Simulation summary

B3Nb2 in Cmcm, no. 63 / r2SCAN / phonon-limited resistivity at 300 K along the best direction 8.97 μΩ cm
PtSeTe in P3m1, no. 156, spin-orbit: if heavy / the Boltzmann equation for a metal (on r2SCAN's electron-phonon coupling, with PBEsol's spin-orbit correction) / phonon-limited resistivity at 300 K along the best direction 50.08 μΩ cm / ratio of the highest to the lowest resistivity by direction 1.06 / Drude lifetime of the electrons at 300 K in r2SCAN, with any correction for spin-orbit coupling 15.6 fs / resistivity at 300 K of a square wire 8 nm wide in r2SCAN, with any correction for spin-orbit coupling 89.4 μΩ cm
S2SiZr2 in P4/nmm, no. 129, spin-orbit: if heavy / r2SCAN / phonon-limited resistivity at 300 K along the best direction 25.17 μΩ cm / ratio of the highest to the lowest resistivity by direction 64.41 / phonon-limited resistivity at 77 K by Ziman's formula in r2SCAN, with any correction for spin-orbit coupling 6.08 μΩ cm / rise of the phonon-limited resistivity with temperature at 300 K in r2SCAN, with any correction for spin-orbit coupling 0.365 % per K / Drude lifetime of the electrons at 300 K in r2SCAN, with any correction for spin-orbit coupling 6.6 fs / plasma energy in r2SCAN, with any correction for spin-orbit coupling 4.46 eV
CaCu2Al3 in P6/mmm / PBEsol / phonon-limited resistivity at 300 K along the best direction 7.44 μΩ cm / ratio of the highest to the lowest resistivity by direction 1.39 / phonon-limited resistivity at 77 K by Ziman's formula 1.27 μΩ cm / rise of the phonon-limited resistivity with temperature at 300 K 0.378 % per K / Drude lifetime of the electrons at 300 K 17.8 fs / plasma energy in PBEsol 5.47 eV